Pd3In2Sb (space group Cmcm) / r2SCAN / plasma frequency 5.34 eV / rms Fermi velocity 7.27 ×10⁵ m/s / resistivity times mean free path 13.8 ×10⁻¹⁶ Ω m² / lowest plasma frequency 4.77 eV / highest plasma frequency 5.64 eV / resistivity times mean free path along best axis 12.6 ×10⁻¹⁶ Ω m²
YAg2Si2 (space group I4/mmm), Ca(Y) center, sublattice concentration 1/5 / r2SCAN / substitution energy 0.6 eV
La4Co2Sn5 (space group C2/m) / r2SCAN / largest spin moment within a sphere 1.67 μB
TiCoAgCu (space group P4mm) / r2SCAN / density of states within about 0.2 eV of the Fermi level 0.856 states/eV per atom / mean Fermi velocity 2.437 10⁵ m/s / Drude plasma energy (mean over directions) 3.769 eV / Drude plasma energy (in the basal plane) 3.907 eV / Drude plasma energy (along c) 3.477 eV / resistivity times mean free path, ρλ (mean over directions) 10.94 10⁻¹⁶ Ω m²
TaVGe (space group I4/mmm) / LDA (VWN) / density of states within about 0.2 eV of the Fermi level 0.601 states/eV per atom
Ti8C2N3 (space group C2/m) / r2SCAN / plasma frequency 2.87 eV / rms Fermi velocity 2.72 ×10⁵ m/s / resistivity times mean free path 17.0 ×10⁻¹⁶ Ω m² / lowest plasma frequency 2.35 eV / highest plasma frequency 3.32 eV / resistivity times mean free path along best axis 13.6 ×10⁻¹⁶ Ω m²
PaRu2Au (space group P4/mmm) / r2SCAN / interband ε2 (0.5 eV) 23 / interband ε2 (0.75 eV) 36 / interband ε2 (1 eV) 31 / interband ε2 (1.25 eV) 26 / interband ε2 (1.5 eV) 23 / interband ε2 (2 eV) 20
Mg15Al (space group P-6m2) / r2SCAN / states at the Fermi level 0.37 per eV per atom
NiS(02-21)/BaZnF4(010) / r²SCAN+rVV10 with HSE06 band edges (remark: this method failed a lab check: a barrier's change between two metals on one substrate) / electron barrier 2.98 eV / hole barrier 4.19 eV
HgAl4 (space group Pmmn) / r2SCAN / net magnetic moment 0.0 μB/atom
AgIn17Ga11 (space group Cm) / r2SCAN / mean Bader charge (Ag) -0.43 e / mean Bader charge (In) 0.13 e / mean Bader charge (Ga) -0.16 e
Sr2Zn7 (space group R-3m) / r2SCAN / width of hyperbolic range 0.00 eV / mean interband ε2 from 800 to 2500 nm 49